DFT results

| Crystal | Space group | System | Method | Result | experiment |
|---|---|---|---|---|---|
| Ta2Te2O11 | C2/c | - | r2SCAN meta-GGA | theoretical density 7.47 g/cc; energy relative to the most stable decomposition products 3 meV atom⁻¹; atomization energy per atom 5.38 eV/atom | - |
| CuCo2(PO4)2 | P-1 | - | r²SCAN+U | hole band mass in a direction inclined at 14° to [100] 1.5 mₑ; hole mass mh at 16 degrees from [11̄0] 4.3 mₑ | - |
| rhombohedral W₄Cr₃ | No. 166 | - | HSE06 hybrid DFT | N(E) within ~0.2 eV of EF 0.386 states/eV per atom | - |
| monoclinic CaYAl₃O₇ | No. 4 | - | r2SCAN meta-GGA | stiffness coefficient c44 82.6 GPa; stiffness coefficient c55 46.6 GPa; stiffness coefficient c66 30.6 GPa; stiffness coefficient c15 -5.3 GPa; stiffness coefficient c25 -1.4 GPa; stiffness coefficient c35 -4.3 GPa | - |
| hexagonal ordered Hf₀.₅Ti₀.₅Pd₂Al | No. 187 | - | r2SCAN meta-GGA | avg. Bader vol. (Hf) 13.9 Å³; avg. Bader vol. (Ti) 10.8 Å³; avg. Bader vol. (Pd) 22.5 Å³; avg. Bader vol. (Al) 7.8 Å³ | - |
| Ca3RhZn | Pmmn | - | r2SCAN meta-GGA | ratio of absorption cross-section to particle volume for a small sphere suspended in water at wavelengths of 400 to 700 nm 28 μm²/μm³; ratio of absorption cross-section to particle volume for a small sphere suspended in water at wavelengths of 700 to 1350 nm 7.2 μm²/μm³ | - |
| tetragonal BiSe | No. 139 | - | rev-vdW-DF2 | enthalpy of formation -0.22 eV/atom | BiSe (P-3m1): formation enthalpy = -48.1 kJ/mol (298.15 K, direct synthesis calorimetry) |
| tetragonal CaAu₄Al₃ | No. 123 | - | r2SCAN meta-GGA | ε″ (interband, 3 eV) 6.3; ε″ (interband, 5 eV) 4.1 | - |
| tetragonal Ag₃BiSe₄ | No. 121 | - | HSE06 hybrid DFT | calculated E_gap with SO coupling 0.00 eV | - |
| monoclinic Mg₂Ti₃O₈ | No. 12 | - | r2SCAN meta-GGA | ΔE(VB1–VB2) 0.23 eV | - |
| orthorhombic LiB₁₃C₂ | No. 74 | - | r2SCAN meta-GGA | electric field gradient Vzz at Li -0.114 ×10²¹ V/m²; asymmetry parameter of the electric field gradient at Li 0.29; absolute value of eQV_zz/h at the lithium nucleus 0.110 MHz; highest pure quadrupole resonance frequency of lithium 0.056 MHz; electric field gradient Vzz at C -1.66 ×10²¹ V/m²; asymmetry parameter of the electric field gradient at C 0.18 | - |
| SrCuTaS4 | P21/m | electrons | r²SCAN+SOC | thermopower at 900 K for a doping level of 1e+18 cm⁻³ -792 μV/K; thermopower at 900 K for a doping level of 1e+19 cm⁻³ -593 μV/K; thermopower at 900 K for a doping level of 1e+20 cm⁻³ -395 μV/K; thermopower at 900 K for a doping level of 1e+21 cm⁻³ -195 μV/K | - |